Crystal, Symmetry, Case, Method, Remark, Result
Cu5Al9TiS20, C2/m, (10-1) surface, r2SCAN meta-GGA, -, surface energy σ 0.62 J m⁻²
MgCN2, P63/mmc, holes, r2SCAN + SOC, -, absolute Seebeck coefficient S(T = 300 K) at doping level N = 1e+18 cm⁻³ 647 μV K⁻¹; absolute Seebeck coefficient S(T = 300 K) at doping level N = 1e+19 cm⁻³ 449 μV K⁻¹; absolute Seebeck coefficient S(T = 300 K) at doping level N = 1e+20 cm⁻³ 256 μV K⁻¹; absolute Seebeck coefficient S(T = 300 K) at doping level N = 1e+21 cm⁻³ 99 μV K⁻¹
orthorhombic Ca₂CuNiN₂, "Pmmm, No. 47", -, r2SCAN meta-GGA, -, spectral width of the indefinite-permittivity range 1.42 eV; average interband ε₂ between 800 and 2500 nm 3.1
monoclinic LiTh₂(PO₄)₃, "Cc, No. 9", -, r2SCAN meta-GGA, -, atomic volume 13.2 Å3/atom
LaSn2Sb2, Cmcm, -, r2SCAN+rVV10, -, small-sphere absorption in water over the 400–700 nm range 13 μm²/μm³; small-sphere absorption in water over the 700–1350 nm range 3.5 μm²/μm³
trigonal Ag₃Mg₂SbO₆, "P3₁12, No. 151", -, r2SCAN meta-GGA, -, K/G 2.95; longitudinal sound velocity vL 5.30 km/s; transverse acoustic velocity 2.56 km/s; average speed of sound 2.88 km/s; ΘD 365 K; minimum lattice thermal conductivity 1.1 W/(m·K)
2H-WSeS, "P6₃mc, No. 186", -, optB86b-vdW, -, barrier height for layer gliding 2.92 meV/Å^2; interlayer sliding barrier (at the harder gap if there are two) 2.92 meV/Å^2
orthorhombic Mg₈RuCu₂, "Immm, No. 71", -, r2SCAN meta-GGA, -, reflectivity (450 nm) 67 %; reflectivity (550 nm) 65 %; reflectivity (633 nm) 65 %; reflectivity (650 nm) 65 %
Zr3Ga, Pm-3m, -, PBEsol+SOC, -, electronic density of states near the Fermi level (within about 0.2 eV) 0.696 states/eV per atom; ⟨vF⟩ 3.722 10⁵ m/s
tetragonal Mg₂ZnAs₂, "I4₁/acd, No. 142", -, r2SCAN+rVV10, -, bulk elastic modulus 58 GPa
"Im-3m Nb(100) on Pm-3m BaZrO3(100), fit 2", -, -, r2SCAN+rVV10 with HSE06 band edges, this method failed a lab check: a barrier's change between two metals on one substrate, n-SBH 0.880 eV; p-SBH 3.80 eV
tetragonal Ag₂CdGeTe₄, "I4̄, No. 82", 300 K, r2SCAN+rVV10, -, median mean free path of heat-carrying phonons 32 nm; median vg of heat-carrying phonons 1.5 km/s; median phonon lifetime (heat-carrying modes) 17 ps
HfGeO4, I41/a, "(101) surface, ending in O over Ge", r2SCAN meta-GGA, -, offset of occupied surface levels above the VB edge 0.90 eV; lowest empty surface level below the bottom of the conduction band 0.11 eV; scalar surface stress ½ Tr f (positive if tensile) -0.9 N/m
monoclinic BaCrF₅, "C2/c, No. 15", -, r2SCAN+U, has imaginary modes; without LO-TO splitting, highest-frequency Γ mode without LO–TO splitting 584 cm^-1
orthorhombic ScAs₃Se₆, "Pmn2₁, No. 31", -, r2SCAN+rVV10, -, density 4.87 g cm⁻³; decomposition energy (negative if stable) 33 meV per atom; atomisation energy per atom 3.52 eV/atom
trigonal Rh₂Ti₄S₉, "P3̄c1, No. 165", -, r2SCAN meta-GGA, -, average interband ε₂ between 800 and 2500 nm 28
μ-Ta₇Co₆, -, -, r2SCAN meta-GGA, -, ρλ product along the least favorable axis 19.6 ×10⁻¹⁶ Ω m²; charge-current spin polarization Pj -2 %
hexagonal NdPt₂Zn₃, "P6/mmm, No. 191", -, r2SCAN meta-GGA, -, maximum local spin moment 2.864 μB
barite-type BaCrO₄, -, p-type conduction, HSE06 + SOC, -, absolute Seebeck coefficient S(T = 300 K) at doping level N = 1e+18 cm⁻³ 731 μV K⁻¹; absolute Seebeck coefficient S(T = 300 K) at doping level N = 1e+19 cm⁻³ 533 μV K⁻¹; absolute Seebeck coefficient S(T = 300 K) at doping level N = 1e+20 cm⁻³ 335 μV K⁻¹; absolute Seebeck coefficient S(T = 300 K) at doping level N = 1e+21 cm⁻³ 142 μV K⁻¹
orthorhombic TiTa₂C₃, "Immm, No. 71", -, r2SCAN meta-GGA, -, C11 610 GPa; C12 131 GPa; C13 196 GPa; C22 699 GPa; C23 134 GPa; C33 602 GPa
triclinic CaCO₃(101̄) surface, "P1̄, No. 2", "top layer 2 O, then C, from the bulk band edges", r2SCAN meta-GGA, -, surface ionization potential (IP) 6.69 eV
Sr(111)/orthorhombic perovskite-type LaScO₃(001) stack, -, -, r2SCAN+rVV10, this method failed a lab check: a work of adhesion's change between two substrates, contact angle θ 0 °
orthorhombic Fe₇Al₂₇N₃₄, "C222, No. 21", -, r2SCAN meta-GGA, -, density 3.68 g cm⁻³; decomposition energy (negative if stable) 40 meV per atom; atomisation energy per atom 5.59 eV/atom
orthorhombic LuNi₂SiH, "Cmcm, No. 63", -, r2SCAN meta-GGA, -, Ni NQCC (absolute value) 4.30 MHz; highest nuclear quadrupole resonance frequency of nickel 2.29 MHz; main component Vzz of the EFG tensor at Si 0.94 ×10²¹ V/m²; (Vxx − Vyy)/Vzz at the Si site 0.97; main component Vzz of the EFG tensor at H 0.90 ×10²¹ V/m²; (Vxx − Vyy)/Vzz at the H site 0.02